crystal  theory  remark  result
PtS$_2$(0001) covered by CdBr$_2$(0001) [4H polytype]  r2SCAN+rVV10  -  work of separation 0.209 J/m²; shortest distance across 3.47 Å; interface dipole -0.146 eV
SrMg$_2$As$_2$(0001) covered by PrCd(100), coincidence cell 2  r2SCAN+rVV10  this method failed a lab check: work of separation  work of separation 1.30 J/m²
BaPbO$_3$(110) covered by Ti$_3$AlC$_2$(0001)  r2SCAN+rVV10  this method failed a lab check: work of separation  work of separation 4.69 J/m²
Sb$_2$S$_3$(100) covered by V$_3$Sn(100)  r2SCAN+rVV10  this method failed a lab check: work of separation  work of separation 2.60 J/m²
NdS$_2$(100) covered by ZrCl$_2$(0001)  r2SCAN+rVV10  -  work of separation 0.26 J/m²; shortest distance across 3.58 Å; interface dipole -0.63 eV
InP(110) covered by Na$_2$S$_5$(110)  r2SCAN+rVV10  -  work of separation 0.611 J/m²; shortest distance across 2.14 Å; interface dipole -0.937 eV
Mg$_3$P$_2$(110) covered by YSi(001)  r2SCAN+rVV10  this method failed a lab check: work of separation  work of separation 1.10 J/m²
SnO$_2$(100) covered by PtO$_2$(110)  r2SCAN+rVV10  -  work of separation 0.954 J/m²; shortest distance across 2.03 Å; interface dipole -0.0543 eV
P42/mnm MoO2(100) on Pnma NiGe(001)  r2SCAN+rVV10  -  work of separation 1.10 J/m²; shortest distance across 1.83 Å; contact potential 1.75 eV
Ag$_2$BaGeS$_4$(100) covered by Co$_2$FeSi(111)  r2SCAN+rVV10  this method failed a lab check: work of separation  work of separation 2.08 J/m²
CaHI(001) covered by MgO(100)  r2SCAN+rVV10  -  work of separation 0.256 J/m²; shortest distance across 3.36 Å; interface dipole -0.193 eV
AlNbO$_4$(110) covered by AgAlS$_2$(110)  r2SCAN+rVV10  -  work of separation 0.947 J/m²; shortest distance across 1.82 Å; interface dipole 0.897 eV
Fm-3m SrTe(100) on 4H SiC(11-20)  r2SCAN+rVV10  -  work of separation 0.784 J/m²; shortest distance across 2.66 Å; interface dipole -1.06 eV
orthorhombic perovskite-structured NaTaO$_3$(120) covered by Os(0001)  r2SCAN+rVV10  this method failed a lab check: a work of adhesion's change between two substrates  work of separation 1.15 J/m²; work of adhesion (at most twice the metal's surface energy) 1.15 J/m²; contact angle 133 degrees
hexagonal MoTe$_2$(0001) covered by PbTe(111)  r2SCAN+rVV10  -  work of separation 0.292 J/m²; shortest distance across 3.42 Å; interface dipole -0.0307 eV
zircon-structured HfSiO$_4$(100) covered by Au(001)  r2SCAN+rVV10  this method failed a lab check: a work of adhesion's change between two substrates  work of separation 0.71 J/m²; work of adhesion (at most twice the metal's surface energy) 0.71 J/m²; contact angle 119 degrees
rhombohedral Ga$_2$O$_3$(01-12) covered by YTaO$_4$(001)  r2SCAN+rVV10  -  work of separation 2.24 J/m²; shortest distance across 1.93 Å; interface dipole -0.0829 eV
thortveitite-structured Sc$_2$Si$_2$O$_7$(111) covered by Co(0001)  r2SCAN+rVV10  this method failed a lab check: a work of adhesion's change between two substrates  work of separation 1.16 J/m²; work of adhesion (at most twice the metal's surface energy) 1.16 J/m²; contact angle 123 degrees
Ca$_4$Bi$_2$O(001) covered by Ca$_2$Ge(100)  r2SCAN+rVV10  -  work of separation 1.05 J/m²; shortest distance across 2.99 Å; interface dipole -1.49 eV
NiSi$_2$(111) covered by MoC(11-20)  r2SCAN+rVV10  -  work of separation 3.09 J/m²; shortest distance across 1.83 Å; contact potential -0.384 eV
cubic GaN(110) covered by Na(100)  r2SCAN+rVV10  this method failed a lab check: work of separation  work of separation 0.866 J/m²
BN(110) (zinc blende type) covered by NiAl(110)  r2SCAN+rVV10  this method failed its lab check  work of separation 1.42 J/m²; work of adhesion (at most twice the metal's surface energy) 1.42 J/m²; contact angle 107 degrees
I4/mcm CoSn2(110) on F-43m BAs(110)  r2SCAN+rVV10  this method failed a lab check: work of separation  work of separation 1.48 J/m²
BaMgF$_4$(010) covered by Zr(10-11)  r2SCAN+rVV10  this method failed a lab check: work of separation  work of separation 0.80 J/m²
La$_2$Pd$_2$O$_5$(110) covered by TiO$_2$(101) (P4$_2$/mnm)  r2SCAN+rVV10  -  work of separation 1.71 J/m²; shortest distance across 1.90 Å
Pna21 ZnGeN2(010) on R-3m Bi2Te3(0001)  r2SCAN+rVV10  -  work of separation 0.424 J/m²; shortest distance across 2.83 Å; interface dipole 0.761 eV
Zr$_3$Al$_3$C$_5$(0001) covered by Pd$_4$Se(100)  r2SCAN+rVV10  -  work of separation 3.92 J/m²; shortest distance across 2.31 Å; contact potential 1.94 eV
hexagonal BN(0001) covered by SrCO$_3$(100)  r2SCAN+rVV10  -  work of separation 0.32 J/m²; shortest distance across 2.76 Å; interface dipole 0.03 eV
NdPdBi(100) covered by SrTe(100)  r2SCAN+rVV10  -  work of separation 1.27 J/m²; shortest distance across 2.93 Å; interface dipole -1.01 eV
Fm-3m Al(100) on P4/mmm MnPt(001)  r2SCAN+rVV10  -  work of separation 5.23 J/m²; shortest distance across 2.61 Å; contact potential -0.866 eV
SrAg$_5$(0001) covered by V$_2$AlC(0001)  r2SCAN+rVV10  -  work of separation 3.14 J/m²; shortest distance across 2.78 Å; contact potential 0.77 eV
P63mc ZnO(10-10) on Pnma Zr3N4(100)  r2SCAN+rVV10  -  work of separation 2.06 J/m²; shortest distance across 1.95 Å; interface dipole 0.297 eV